Calculated properties

Crystal  Symmetry  System  Theory  Result
Ti2AgAl3  P3m1  neutral Al on the Ag site (Al(Ag)), 24-atom cell  HSE12s  DOS near EF (about ±0.4 eV) 0.473 states/eV per atom
Ni2Co4PdPt  Pm  -  PBEsol  DOS near EF (about ±0.4 eV) 1.066 states/eV per atom; spin polarization near the Fermi level -56.97 %; maximum local spin moment 1.798 μB; ΔE_mix vs. P3m1 NiCo2Pd and P3m1 NiCo2Pt -2.788 meV per atom